Zn4Pd2La3 (C2/m) was studied in DFT (r2SCAN), where its orbital-resolved DOS at EF for La 5d (eV⁻¹ per La atom) equals 1.11, its orbital-resolved DOS at EF for La 4f (eV⁻¹ per La atom) equals 0.14, its orbital-resolved DOS at EF for Pd 4d (eV⁻¹ per Pd atom) equals 0.14 and its orbital-resolved DOS at EF for Zn 3d (eV⁻¹ per Zn atom) equals 0.008.

Within DFT (r2SCAN), SnAlPtRhHf2Li2 (R3m) is found to have an E_form of -0.85 eV atom⁻¹.

NbInTlRbTe4 (I222) was studied in TASK, where its theoretical E_gap equals 1.58 eV.

Within DFT-PBEsol, SbTe2Se3 (Pm) is found to have an E_form of -0.07 eV atom⁻¹.